Computed values

Formula, Symmetry, System, Theory, Remark, Result
rhombohedral FePtO2, "R-3m, rhombohedral", -, r2SCAN+U, -, d ln μ/d ln V of the magnetic moment μ 0.14; inverse volume compressibility 186 GPa
α-quartz germanium dioxide, "P3121, trigonal", Al–Al defect pair (Al_{Ge}–Al_{Ge}), hybrid DFT (HSE06), shallow levels aren't counted, most negative stable charge state -2 e
hexagonal KAu5, "P6/mmm, hexagonal", -, PBEsol + spin-orbit coupling, -, energy below which phonons contribute half of the electrical resistivity at 77 K 7.4 meV
orthorhombic Ca2NbO4, "Pbam, orthorhombic", -, DFT (r2SCAN), -, mass density 4.38 g/cm3; E_compound − E_competing phases 75 meV/atom